Simulation summary

With r2SCAN, we obtain for tetragonal Y₄MgCu₅ [P4/mmm] a D(EF) of 0.56 per eV per atom.

With r2SCAN, we obtain for tetragonal HfCuGa₂ [P4/mmm] a D(EF) of 0.29 per eV per atom.

With r2SCAN, we obtain for cubic Ti₃Ir [Fm3̄m] a D(EF) of 0.55 per eV per atom.

With r2SCAN, we obtain for orthorhombic LaYAg₄ [Cmmm] a D(EF) of 0.44 per eV per atom.

Calculations on tetragonal Sr₃Mg₂ [P4/mbm] with r2SCAN yield a D(EF) of 0.98 per eV per atom.

With r2SCAN, we obtain for monoclinic CaRhAl₁₁ [C2/m] a D(EF) of 0.36 per eV per atom.

With r2SCAN, we obtain for tetragonal Zr₄NbNi₄P₄ [I4/m] a D(EF) of 0.66 per eV per atom.

With r2SCAN, we obtain for orthorhombic Sr₄Cu₃Au [Pmm2] a D(EF) of 0.58 per eV per atom.

Calculations on monoclinic Y₃SnTe₂ [C2/c] with r2SCAN+rVV10 yield a D(EF) of 0.31 per eV per atom.

Calculations on tetragonal ordered Ag₃In₀.₂Ga₀.₈ [P4/mmm] with r2SCAN yield a D(EF) of 0.29 per eV per atom.

Calculations on monoclinic Hf₂CuP [P2₁/m] with r2SCAN yield a D(EF) of 0.51 per eV per atom.

With r2SCAN+U, we obtain for orthorhombic Ni₅CrO₄(BO₃)₂ [Pmc2₁] a D(EF) of 0.034 per eV per atom.

Calculations on orthorhombic Er₅Co₂Te₂ [Cmcm] with r2SCAN yield a D(EF) of 0.49 per eV per atom.

With r2SCAN, we obtain for orthorhombic BaAg₂AlS₄ [I222] a D(EF) of 0.42 per eV per atom.

Calculations on tetragonal InIrO₄ [I4₁md] with r2SCAN yield a D(EF) of 0.055 per eV per atom.

Calculations on orthorhombic Tb₆Ni₂Sn [Immm] with r2SCAN yield a D(EF) of 0.85 per eV per atom.

Calculations on orthorhombic ordered ZrAsSe₀.₅S₀.₅ [Imm2] with r2SCAN yield a D(EF) of 0.16 per eV per atom.

With r2SCAN, we obtain for Y2Ni3Ga6 [P-62m] a D(EF) of 0.50 per eV per atom.

With r2SCAN, we obtain for TbCrB4 [Pbam] a D(EF) of 0.043 per eV per atom.

With r2SCAN, we obtain for orthorhombic BaMg [Imma] a D(EF) of 1.04 per eV per atom.

With r2SCAN, we obtain for cubic TiFeRhGa [F4̄3m] a D(EF) of 0.049 per eV per atom.

With r2SCAN+rVV10, we obtain for monoclinic Ni₃RhTe₈ [C2/m] a D(EF) of 0.42 per eV per atom.

Calculations on Zr3TiAl8 [R3m] with r2SCAN yield a D(EF) of 0.21 per eV per atom.

Calculations on YScCu4 [F-43m] with r2SCAN yield a D(EF) of 0.83 per eV per atom.

With r2SCAN, we obtain for Mg14CrZn [Amm2] a D(EF) of 0.32 per eV per atom.

With r2SCAN, we obtain for hexagonal Na [P6₃/mmc] a D(EF) of 0.46 per eV per atom.

Calculations on Sc4PdAg [F-43m] with r2SCAN yield a D(EF) of 1.02 per eV per atom.

With r2SCAN, we obtain for Th2Al7 [Pbam] a D(EF) of 0.38 per eV per atom.

Calculations on orthorhombic Sc₆Cu₅Au [Cmmm] with r2SCAN yield a D(EF) of 0.63 per eV per atom.

With r2SCAN, we obtain for orthorhombic CaNi₆Zn₆ [Immm] a D(EF) of 0.51 per eV per atom.

Calculations on tetragonal SrCaLa₂Ni [P4/mmm] with r2SCAN yield a D(EF) of 0.97 per eV per atom.

With r2SCAN, we obtain for monoclinic Ag₃AlSn [P2₁/m] a D(EF) of 0.32 per eV per atom.